Q: What does HSE06+D3 give for AlLuCl₆ [No. 5]?
A: The volume is 26.6 Å3/atom.